r²SCAN gives the Cr3Si–BP (001) interface an interface energy of 2.22 J/m².
r²SCAN predicts that niobyl phosphate in P4/nmm (constrained to the NbAsO5 lattice) has a mean NN distance of 1.602 Å and an average distance from the P site to its 4 nearest neighbors of 1.539 Å.
r²SCAN gives a (10-11) slab of KIrSe2 in P-3m1 a γ_surf of 0.60 J/m².
r2SCAN+rVV10 with HSE06 band edges gives oxygen on the sulfur site in 2H-stannic sulfide (in the growth limit that most favours this defect) a midgap formation energy of 0.71 eV.
HSE06 predicts that La2SnTe in R-3m has a D(E) averaged from about 0.2 eV below to about 0.2 eV above EF of 0.173 states/eV per atom and a mean magnitude of the group velocity on the Fermi surface of 4.623 10⁵ m/s.
PBE0 gives SrMg2H6 in P4/mmm a calculated Eg (direct) of 4.467 eV.
LDA predicts that KTlBr2 in R-3m (constrained to the KTlI2 lattice) has a stiffness matrix element C33 of 17.56 GPa, a stiffness matrix element C44 of 7.75 GPa, a Poisson's ratio νH in the Hill approximation of 0.214, a longitudinal sound speed in the polycrystalline material of 2.071 km s⁻¹, an aggregate shear-wave velocity VS of 1.249 km s⁻¹ and a Debye temperature from elastic wave velocities of 120.8 K.
PBE0 gives the magnesium-vacancy pair (Mg_Hf–V_O) in baddeleyite-type hafnium(IV) oxide (remark: the host may rearrange around Mg_Hf–v_O(+2)) a (2+/0) CTL above the VBM of 1.35 eV.
r²SCAN predicts that CoFe in Pnma (constrained to the CoRh lattice) has a D(E) averaged from about 0.2 eV below to about 0.2 eV above EF of 0.618 states/eV per atom, a degree of spin polarisation around EF of -57.32 % and a largest single-site spin moment (m_max) of 3.061 Bohr magnetons. In experiments on unstrained CoFe (ordered CsCl type, Pm-3m), the ordered moment is 3.05 μB (for Fe, approximate).
r2SCAN+rVV10 gives MnGaAlSe4 in I-4 (at a temperature of 300 K) a κ_lat of 6.2 W m⁻¹ K⁻¹, a κL (isotopically pure) of 6.3 W m⁻¹ K⁻¹, a κL at 100 nm grain size of 3.3 W m⁻¹ K⁻¹, a phonon thermal diffusivity Dph of 4.0 mm²/s, a CV per unit volume of 1.55 MJ/(m³ K) and a Cv-weighted anharmonic phonon linewidth as % of frequency of 0.82.
r2SCAN+rVV10 predicts that Rb2Ag2HfTe4 in C222 has a shortest Hf–Te distance of 2.74 Å, a shortest Ag–Te distance of 2.81 Å and a shortest Rb–Te distance of 3.79 Å.
r²SCAN gives the 193Ir Mössbauer spectrum of Ca2FeIr3Si4 in P-4m2 an average Mössbauer isomer shift (IS) referenced to iridium metal of 1.23 mm/s.